We ran vdW-DF3-opt2 on tetragonal lutetium oxide bromide (LuOBr) (space group No. 129) and found that its unit cell volume (6 atoms) is 117.1 Å³.
When hexagonal SrAlSn (space group No. 194) is calculated with PBEsol, the unit cell volume (Z = 4) is 332.3 Å³ and the volume per atom is 27.69 Å³.
When cubic CaCu6O8 (space group No. 225) is calculated with r2SCAN, the unit cell volume (60 atoms) is 767.4 Å³.
When LaZn2Pt3 (space group Cmmm) is calculated with PBEsol, the unit cell volume (Z = 2) is 212.7 Å³.
When monoclinic LaPt3Ge2 (space group No. 12) is calculated with r2SCAN, the unit cell volume (Z = 6) is 668.5 Å³.
We ran PBE on trigonal ordered Sn0.2Si0.8C (space group No. 156) and found that its unit cell volume (10 atoms) is 116.3 Å³.
We ran r2SCAN+rVV10 on trigonal Ca2MgP2 (space group No. 156) and found that its unit cell volume (5 atoms) is 119.9 Å³ and its volume per atom is 23.98 Å³.
When Ag2SnSTe2 (space group Cmc21) is calculated with r2SCAN, the unit cell volume (Z = 4) is 723.6 Å³ and the volume per atom is 30.15 Å³.